Simulation summary

orthorhombic In5Bi6 (#71)
functional: r²SCAN+rVV10
ΔEf: 0.06 eV atom⁻¹

tetragonal V4Rh5In (#123)
functional: DFT-r2SCAN
real part of the dielectric function at 633 nm: 1.0
imaginary part of the relative permittivity at 633 nm: 35

monoclinic MnSbSe4 (#10)
functional: r²SCAN+rVV10
second-order elastic constant C11: 29.5 GPa
second-order elastic constant C12: 18.4 GPa
second-order elastic constant C13: 22.4 GPa
second-order elastic constant C22: 106 GPa
second-order elastic constant C23: 28.6 GPa
second-order elastic constant C33: 113 GPa

orthorhombic Ru2Pt4CoCu (#21)
functional: MACE-MPA-0 (machine-learned potential)
ΔEf: 0.04 eV atom⁻¹

MnPtO4 (I41md)
functional: r²SCAN+U
rate of change of the band gap with pressure: 17.7 meV/GPa
calculated V(dE_g/dV): -4.45 eV
calculated volume deformation potential of the minimum direct band gap: -4.63 eV
log-log slope of magnetic moment versus volume: 0.62
hydrostatic bulk modulus: 251 GPa

monoclinic VWSi2 (#11)
functional: DFT-r2SCAN
net magnetization: 0.00 μB per atom

Mg3[BPO4(OH)3]2·6H2O (P-1)
functional: r²SCAN+rVV10
ΔEf: -1.80 eV atom⁻¹

amorphous Si0.38Se0.33As0.29
functional: r²SCAN+rVV10
remark: a learned potential made the glass
density d: 3.58 g/cm^3

ZrSe1.5S1.5 (P21/m), random alloy
functional: DFT-HSE06
calculated Eg^SOC: 1.57 eV
calculated Eg^dir: 1.69 eV
calculated bowing parameter b of the energy gap: 0.27 eV

orthorhombic LaInSb2Te6 (#44)
functional: DFT-HSE06
remark: doubtful
electronic density of states near the Fermi level (within about 0.2 eV): 0.307 states/eV per atom

tetragonal K2UO4 (#139), F_O, crystallographic site 4e, x/a = 0, y/b = 0, z/c = 0.15
functional: r²SCAN with HSE06 band edges
charge-state transition level (0/1+) referenced to the VBM: 2.36 eV
charge-state transition level (0/1+) under the CBM: 1.56 eV

monoclinic IrCuO3 (#12)
functional: PBEsol+DMFT
largest screened d-shell local moment in the paramagnetic phase: 0.900 Bohr magnetons
max. instantaneous d moment: 0.985 Bohr magnetons